## hexagonal CuSb in P6<sub>3</sub>/mmc
GGA-PBEsol results
cell volume: 75.32 Å³
number of formula units Z: 2

## rhombohedral Ni<sub>3</sub>IrTi<sub>4</sub> in R-3m
GGA-PBEsol results
cell volume (hexagonal axes): 323.8 Å³
number of atoms in the cell: 24

## hexagonal InPtEr in P-62m
r²SCAN results
cell volume (Z = 3): 190.2 Å³
volume per atom: 21.13 Å³

## B2 AgLi
PBE+D3(BJ) results
cell volume: 29.32 Å³
number of atoms in the cell: 2